Computed values

[PET-OMat-S (machine-learned potential)] NbTi5C6 in P-3m1: conventional cell volume (12 atoms) = 125.0 Å³
[r2SCAN+SOC] Ta2PtSiGe in I4/m: conventional cell volume = 618.4 Å³, number of atoms in the cell = 40
[vdW-DF2] wurtzite gallium antimonide: conventional cell volume = 135.1 Å³, number of formula units Z = 2, volume per atom = 33.78 Å³
[DFT-PBEsol] In3BN4 in P-43m: conventional cell volume = 99.26 Å³, number of formula units Z = 1